Computed values

Formula, Space group, Case, Functional, Remark, Surface energy σ [J/m^2], experiment
Re3Tc, P63/mmc, (0001)-oriented surface, r²SCAN, -, 2.64, -
Nb6SnSb, Pm-3, (110)-oriented surface, r²SCAN, -, 2.10, -
bct tin, I4/mmm, "(100)-oriented surface, slab thickness = 7.9 Å", GGA-PBE, doubtful: it includes the strain energy of another functional's geometry, 0.45, "Sn (I41/amd): mean surface energy = 0.685 J/m² (solid-vapour, at the melting point)"
rock-salt ZrN, Fm-3m, "(110) surface, 19.3 Å film", SevenNet-l3i5 (machine-learned potential), -, 2.25, -
Ta2BP, R-3m, "(11-20)-oriented surface, slab thickness = 10.0 Å", revPBE, doubtful: it includes the strain energy of another functional's geometry, 2.34, -
rutile stannic oxide, P42/mnm, "(001)-oriented surface, slab thickness = 6.4 Å", revTPSS, doubtful: it includes the strain energy of another functional's geometry, 1.87, -
Ca2Si, P63/mmc, (11-21) surface, r²SCAN, -, 0.88, -
NbMoB, Cmcm, (151)-oriented surface, r²SCAN, -, 3.19, -
Ac2MgNi2, P4/mbm, "(100)-oriented surface, NM calculation", r²SCAN, -, 0.87, -
B2 PdCu, Pm-3m, (211)-oriented surface, r²SCAN, -, 1.81, -
ordered W0.8Mo0.2, R-3m, "(0001)-oriented surface, slab thickness = 9.1 Å", GGA-PBEsol, -, 3.90, -
niobium mononitride, I41md, "(110)-oriented surface, slab thickness = 17.5 Å", GGA-PBEsol, doubtful: it includes the strain energy of another functional's geometry, 3.10, -